Calculated properties

We ran DFT (r2SCAN) on tetragonal Li2PtSi (P4/nmm, #129) and found that its calculated E_gap is 0.0 eV.

When MnTeO3 (R3c) is calculated with r²SCAN+rVV10, the ρ is 5.57 g/cm³, the energy above the convex hull of competing phases is 235 meV/atom and the cohesive energy E_c is 4.25 eV per atom.

When monoclinic KBiFe2O5 (P2/c, #13) (double counting: following, kelvin: 600) is calculated with PBEsol+DMFT at 600 K, the magnetic-ion contribution to the states at the poorer edge of the DMFT gap (0 if there is no gap or a wide band sets it) is 0.0 %.

When cubic Cs2LiYF6 (Fm-3m, #225) is calculated with DFT (r2SCAN), the formation enthalpy is -3.6 eV per atom.